First-principles data

crystal	symmetry	functional	remark	result
NiC8H12S4	P-1, No. 2	r²SCAN+rVV10	-	second-order elastic constant C44 12.0 GPa; second-order elastic constant C55 6.0 GPa; second-order elastic constant C66 7.0 GPa; second-order elastic constant C14 1.4 GPa; second-order elastic constant C15 0.5 GPa; second-order elastic constant C16 -0.2 GPa
Sc3FeAl3Si2	P-62m, No. 189	r2SCAN	-	second-order elastic constant C11 207 GPa; second-order elastic constant C12 43.6 GPa; second-order elastic constant C13 66.6 GPa; second-order elastic constant C33 202 GPa; second-order elastic constant C44 107 GPa
CrF4	C2/c, No. 15	r²SCAN+U+rVV10	-	second-order elastic constant C11 46.0 GPa; second-order elastic constant C12 6.8 GPa; second-order elastic constant C13 6.5 GPa; second-order elastic constant C22 53.3 GPa; second-order elastic constant C23 -5.8 GPa; second-order elastic constant C33 147 GPa
InGaCrF6	C2, No. 5	r²SCAN+U and HSE06	-	second-order elastic constant C46 -3.1 GPa
La3Zn2Al	P-3m1, No. 164	r2SCAN	-	second-order elastic constant C11 92.0 GPa; second-order elastic constant C12 30.6 GPa; second-order elastic constant C13 22.7 GPa; second-order elastic constant C33 98.7 GPa; second-order elastic constant C44 22.6 GPa; second-order elastic constant C14 -10.3 GPa
Cu2HgSiSe2S2	C2, No. 5	r2SCAN	-	second-order elastic constant C11 108 GPa; second-order elastic constant C12 61.5 GPa; second-order elastic constant C13 47.5 GPa; second-order elastic constant C22 98.4 GPa; second-order elastic constant C23 62.2 GPa; second-order elastic constant C33 107 GPa
C26H36Cd2N2S6	P-1, No. 2	r²SCAN+rVV10	-	second-order elastic constant C45 2.8 GPa; second-order elastic constant C46 0.5 GPa; second-order elastic constant C56 -0.8 GPa
Sc7BCl12	R3	r2SCAN	-	second-order elastic constant C11 65.1 GPa; second-order elastic constant C12 16.7 GPa; second-order elastic constant C13 16.3 GPa; second-order elastic constant C33 68.0 GPa; second-order elastic constant C44 25.4 GPa; second-order elastic constant C14 4.4 GPa
Ba3Si6O9N4	P3, No. 143	r2SCAN	-	second-order elastic constant C15 -16.2 GPa
SrLa5Sn3	P63/mcm, No. 193	r2SCAN	-	second-order elastic constant C11 80.7 GPa; second-order elastic constant C12 42.2 GPa; second-order elastic constant C13 19.4 GPa; second-order elastic constant C33 86.9 GPa; second-order elastic constant C44 26.3 GPa
BaSr2Ge3O9	P-1, No. 2	r2SCAN	-	second-order elastic constant C24 3.3 GPa; second-order elastic constant C25 0.5 GPa; second-order elastic constant C26 -3.6 GPa; second-order elastic constant C34 -0.5 GPa; second-order elastic constant C35 8.3 GPa; second-order elastic constant C36 0.6 GPa
Nb4VMo3	Pmmm	r2SCAN	-	second-order elastic constant C44 110 GPa; second-order elastic constant C55 52.1 GPa; second-order elastic constant C66 54.3 GPa
Ba3SrRu2O9	C2/c, No. 15	r2SCAN	-	second-order elastic constant C44 20.8 GPa; second-order elastic constant C55 40.2 GPa; second-order elastic constant C66 40.3 GPa; second-order elastic constant C15 14.4 GPa; second-order elastic constant C25 4.1 GPa; second-order elastic constant C35 -12.2 GPa
C10H10N2O4	P21/c, No. 14	r²SCAN+rVV10	-	second-order elastic constant C44 5.6 GPa; second-order elastic constant C55 4.9 GPa; second-order elastic constant C66 1.7 GPa; second-order elastic constant C15 -5.7 GPa; second-order elastic constant C25 -0.7 GPa; second-order elastic constant C35 -1.5 GPa
C4H2KN3O	P21/c, No. 14	r²SCAN+rVV10	-	second-order elastic constant C44 13.0 GPa; second-order elastic constant C55 8.9 GPa; second-order elastic constant C66 1.5 GPa; second-order elastic constant C15 -3.2 GPa; second-order elastic constant C25 -3.0 GPa; second-order elastic constant C35 -2.6 GPa
SrCuAu4Sn2	R-3m	r2SCAN	elastically unstable	second-order elastic constant C11 113 GPa; second-order elastic constant C12 73.6 GPa; second-order elastic constant C13 42.5 GPa; second-order elastic constant C33 82.1 GPa; second-order elastic constant C44 2.4 GPa; second-order elastic constant C14 -8.9 GPa
Ti6MnRu5	Immm, No. 71	r2SCAN	-	second-order elastic constant C11 365 GPa; second-order elastic constant C12 116 GPa; second-order elastic constant C13 191 GPa; second-order elastic constant C22 443 GPa; second-order elastic constant C23 115 GPa; second-order elastic constant C33 366 GPa
Mg2ZrS4	Cmcm	r2SCAN	-	second-order elastic constant C11 204 GPa; second-order elastic constant C12 39.0 GPa; second-order elastic constant C13 49.2 GPa; second-order elastic constant C22 131 GPa; second-order elastic constant C23 47.6 GPa; second-order elastic constant C33 128 GPa
BaDyFe4O7	P21	r²SCAN+U	-	second-order elastic constant C46 -2.9 GPa
AgAu14Al	P4/mmm, No. 123	r2SCAN	-	second-order elastic constant C11 177 GPa; second-order elastic constant C12 130 GPa; second-order elastic constant C13 145 GPa; second-order elastic constant C33 163 GPa; second-order elastic constant C44 25.8 GPa; second-order elastic constant C66 8.8 GPa
La4BiSb2Te	P2/m, No. 10	r²SCAN+rVV10	-	second-order elastic constant C46 20.7 GPa
Y4ZnSeS2	P2/m, No. 10	r2SCAN	-	second-order elastic constant C44 63.2 GPa; second-order elastic constant C55 62.2 GPa; second-order elastic constant C66 45.5 GPa; second-order elastic constant C15 -17.9 GPa; second-order elastic constant C25 25.1 GPa; second-order elastic constant C35 -1.1 GPa
C6H4BrHgNO2	C2/c, No. 15	r²SCAN+rVV10	-	second-order elastic constant C11 64.3 GPa; second-order elastic constant C12 21.0 GPa; second-order elastic constant C13 10.4 GPa; second-order elastic constant C22 25.8 GPa; second-order elastic constant C23 8.3 GPa; second-order elastic constant C33 21.7 GPa
FeCo4Ga	C2/m, No. 12	r2SCAN	-	second-order elastic constant C44 144 GPa; second-order elastic constant C55 103 GPa; second-order elastic constant C66 151 GPa; second-order elastic constant C15 -46.6 GPa; second-order elastic constant C25 -1.0 GPa; second-order elastic constant C35 56.0 GPa
CuC4N10H10Br2	P-1	r²SCAN+rVV10	-	second-order elastic constant C44 12.8 GPa; second-order elastic constant C55 17.0 GPa; second-order elastic constant C66 12.3 GPa; second-order elastic constant C14 -1.0 GPa; second-order elastic constant C15 -3.1 GPa; second-order elastic constant C16 -6.1 GPa
CrSnO4	P21/c, No. 14	r²SCAN+U	-	second-order elastic constant C44 145 GPa; second-order elastic constant C55 103 GPa; second-order elastic constant C66 186 GPa; second-order elastic constant C15 35.9 GPa; second-order elastic constant C25 -12.0 GPa; second-order elastic constant C35 36.0 GPa
Nd2NiO4	I4/mmm	r²SCAN+U	-	second-order elastic constant C11 327 GPa; second-order elastic constant C12 56.6 GPa; second-order elastic constant C13 109 GPa; second-order elastic constant C33 328 GPa; second-order elastic constant C44 70.6 GPa; second-order elastic constant C66 56.9 GPa
ZnMnP2O7	P-1, No. 2	r²SCAN+U	-	second-order elastic constant C24 -6.9 GPa; second-order elastic constant C25 3.0 GPa; second-order elastic constant C26 -4.3 GPa; second-order elastic constant C34 -9.5 GPa; second-order elastic constant C35 15.7 GPa; second-order elastic constant C36 -15.0 GPa
NbVSi	Pnma, No. 62	r2SCAN	-	second-order elastic constant C44 147 GPa; second-order elastic constant C55 115 GPa; second-order elastic constant C66 173 GPa
Y3Ru2Au	P4/mmm, No. 123	r2SCAN	-	second-order elastic constant C11 189 GPa; second-order elastic constant C12 51.0 GPa; second-order elastic constant C13 87.6 GPa; second-order elastic constant C33 140 GPa; second-order elastic constant C44 39.4 GPa; second-order elastic constant C66 37.6 GPa
La2Ta2O7F2	C2/m, No. 12	r2SCAN	-	second-order elastic constant C44 53.9 GPa; second-order elastic constant C55 27.7 GPa; second-order elastic constant C66 56.7 GPa; second-order elastic constant C15 -21.1 GPa; second-order elastic constant C25 -9.6 GPa; second-order elastic constant C35 -30.2 GPa
La2B4O9	P-1, No. 2	r2SCAN	-	second-order elastic constant C44 78.2 GPa; second-order elastic constant C55 72.9 GPa; second-order elastic constant C66 77.8 GPa; second-order elastic constant C14 -22.4 GPa; second-order elastic constant C15 -21.4 GPa; second-order elastic constant C16 5.3 GPa